Computed values

According to DFT (r2SCAN), LuPb3 (Pm-3m) has a crystallographic density Dx of 11.77 g/cm3, an energy above the lowest-energy combination of other phases of 42 meV/atom, an atomisation energy per atom of 3.42 eV per atom and a Fermi-level density of states of 0.62 per eV per atom. According to DFT (r2SCAN), monoclinic Rb5TaCu2P4 (No. 14) has a crystallographic density Dx of 3.86 g/cm3, an energy above the lowest-energy combination of other phases of 38 meV/atom and an atomisation energy per atom of 3.24 eV per atom. Experiment gives LiYO2 (phase not stated) a density of 4.12 g/cm³. According to DFT (r2SCAN), tetragonal LiYO2 (No. 141) has a crystallographic density Dx of 4.16 g/cm3, an energy above the lowest-energy combination of other phases of 32 meV/atom and an atomisation energy per atom of 5.99 eV per atom. At the DFT (r2SCAN) level, cubic Fe2AlTe4 (No. 227) shows a crystallographic density Dx of 5.78 g/cm3, an energy above the lowest-energy combination of other phases of 121 meV/atom, an atomisation energy per atom of 3.30 eV per atom and a Fermi-level density of states of 0.26 per eV per atom. According to r²SCAN+rVV10, orthorhombic CsAgZrSe3 (No. 63) has a crystallographic density Dx of 5.69 g/cm3 and an atomisation energy per atom of 4.26 eV per atom. At the r²SCAN+rVV10 level, tetragonal K2ReI2Cl4 (No. 87) shows a crystallographic density Dx of 4.00 g/cm3, an energy above the lowest-energy combination of other phases of 17 meV/atom and an atomisation energy per atom of 3.34 eV per atom. At the DFT (r2SCAN) level, orthorhombic KVW2O9 (No. 35) shows a crystallographic density Dx of 5.56 g/cm3, an energy above the lowest-energy combination of other phases of 18 meV/atom and an atomisation energy per atom of 6.01 eV per atom. At the DFT (r2SCAN) level, orthorhombic Li2MgH4 (No. 55) shows a crystallographic density Dx of 1.06 g/cm3 and an energy above the lowest-energy combination of other phases of 20 meV/atom. According to DFT (PBE), K3AlH6 (P21/c) has a crystallographic density Dx of 1.59 g/cm3, an energy above the lowest-energy combination of other phases of -12 meV/atom and an atomisation energy per atom of 2.18 eV per atom. At the DFT (r2SCAN) level, tetragonal CsPbHgF3 (No. 99) shows a crystallographic density Dx of 6.58 g/cm3, an energy above the lowest-energy combination of other phases of 42 meV/atom and an atomisation energy per atom of 3.30 eV per atom. At the DFT (r2SCAN) level, NaLi2AlH6 (R-3) shows a crystallographic density Dx of 1.22 g/cm3, an energy above the lowest-energy combination of other phases of 31 meV/atom and an atomisation energy per atom of 2.48 eV per atom. Experimentally, Nb (Im-3m) has a density of 8.6 g/cm³ (wire) and a cohesive energy of 725.9 kJ/mol (bcc, sublimation enthalpy at 298 K). According to DFT (PBE), Nb (Im-3m) has a crystallographic density Dx of 8.50 g/cm3, an atomisation energy per atom of 6.99 eV per atom and a Fermi-level density of states of 1.51 per eV per atom. According to DFT (r2SCAN), orthorhombic Tc2Ir3Pt (No. 38) has a crystallographic density Dx of 18.75 g/cm3, an energy above the lowest-energy combination of other phases of 44 meV/atom, an atomisation energy per atom of 6.79 eV per atom and a Fermi-level density of states of 0.74 per eV per atom. According to r²SCAN+rVV10, monoclinic CuCd2I5 (No. 11) has a crystallographic density Dx of 5.63 g/cm3 and an atomisation energy per atom of 2.33 eV per atom. At the r²SCAN+D4 level, Li5BiS4 (R-3m) shows a crystallographic density Dx of 3.42 g/cm3. According to DFT (r2SCAN), La2EuO2F4 (P-3m1) has a crystallographic density Dx of 6.17 g/cm3, an energy above the lowest-energy combination of other phases of 2 meV/atom and an atomisation energy per atom of 6.27 eV per atom. At the r²SCAN+rVV10 level, orthorhombic BaLuInTe4 (No. 62) shows a crystallographic density Dx of 6.62 g/cm3, an energy above the lowest-energy combination of other phases of 49 meV/atom and an atomisation energy per atom of 4.09 eV per atom. According to DFT (r2SCAN), cubic RbPaO3 (No. 221) has a crystallographic density Dx of 7.19 g/cm3, an energy above the lowest-energy combination of other phases of -161 meV/atom and an atomisation energy per atom of 6.49 eV per atom. According to DFT (r2SCAN), trigonal Mg2Pt2In (No. 164) has a crystallographic density Dx of 9.61 g/cm3, an atomisation energy per atom of 4.14 eV per atom and a Fermi-level density of states of 0.40 per eV per atom. According to DFT (r2SCAN), LiScAu2 (Fm-3m) has a crystallographic density Dx of 10.63 g/cm3, an energy above the lowest-energy combination of other phases of 8 meV/atom, an atomisation energy per atom of 3.83 eV per atom and a Fermi-level density of states of 0.60 per eV per atom. According to DFT (r2SCAN), LaZnSi (I41md) has a crystallographic density Dx of 5.73 g/cm3, an energy above the lowest-energy combination of other phases of 16 meV/atom, an atomisation energy per atom of 4.06 eV per atom and a Fermi-level density of states of 0.61 per eV per atom. According to r²SCAN+rVV10, Cs2Nb2OSe5 (P21) has a crystallographic density Dx of 4.61 g/cm3, an energy above the lowest-energy combination of other phases of 64 meV/atom and an atomisation energy per atom of 4.54 eV per atom. Experiment gives CdIn2Te4 (I-4) a density of 5.9 g/cm³ (defect chalcopyrite). At the r²SCAN+rVV10 level, defect chalcopyrite CdIn2Te4 (I-4) shows a crystallographic density Dx of 5.73 g/cm3, an energy above the lowest-energy combination of other phases of -18 meV/atom and an atomisation energy per atom of 2.85 eV per atom. At the DFT (r2SCAN) level, BaPtC2 (P4/mmm) shows a crystallographic density Dx of 6.56 g/cm3, an energy above the lowest-energy combination of other phases of 107 meV/atom and an atomisation energy per atom of 6.08 eV per atom.